MEAM (force field) gives fcc Ir a volume of the conventional unit cell of 56.62 Å³, a number of atoms in the cell of 4 and a volume per atom of 14.16 Å³.
DFT-PBE predicts that HfGeSiN4 (I212121) has a unit cell volume (Z = 4) of 321.2 Å³.
DFT-r2SCAN gives cubic MoNiW2 (Fm-3m) a cell volume of 234.1 Å³ and a number of atoms in the cell of 16.
DFT-r2SCAN predicts that orthorhombic AgCs2F4 (Cmce) has a volume of the conventional unit cell (Z = 4) of 595.3 Å³.
r2SCAN+D4 gives orthorhombic F3I (Pnma) a volume of the unit cell of 285.0 Å³, a number of atoms in the cell of 16 and a volume per atom of 17.81 Å³.
r2SCAN+rVV10 gives rhombohedral La3Mg2N4 (R-3m) a volume of the unit cell (hexagonal axes) of 434.7 Å³ and a number of atoms in the cell of 27.
DFT-HSE06 predicts that Mg2LuBiO6 (R3) has a cell volume (hexagonal axes, Z = 3) of 359.8 Å³.
r2SCAN+U predicts that Ba2CaMnV2F14 (C2/c) has a volume of the conventional unit cell of 1112 Å³ and a number of atoms in the cell of 80.
r2SCAN+rVV10 gives CuPt-ordered InGaP2 (R3m) a unit cell volume (hexagonal axes) of 273.0 Å³ and a number of formula units Z of 3.
DFT-r2SCAN predicts that orthorhombic KSe6Th2 (Immm) has a cell volume (Z = 2) of 523.4 Å³.
DFT-PBEsol gives MgCeNi2P2 (P-3m1) a unit cell volume of 90.82 Å³ and a number of formula units Z of 1.
optB86b-vdW predicts that tetragonal MgY2 (I4/mmm) has a cell volume V of 170.1 Å³ and a number of formula units Z of 2.